First-principles data

Within PBE, delta-HfN is found to have a volume of the conventional unit cell (Z = 4) of 93.21 Å³.
Tl<sub>3</sub>PuSb<sub>2</sub>S<sub>6</sub> in No. 2 was studied in r2SCAN+rVV10, where its unit-cell volume (Z = 1) equals 318.8 Å³.
Within HSE06, Mg4AuSn in I422 is found to have a unit cell volume (Z = 2) of 266.1 Å³.
(H<sub>3</sub>O)HSO<sub>4</sub> in No. 14 was studied in r2SCAN+rVV10, where its unit cell volume (Z = 4) equals 369.2 Å³.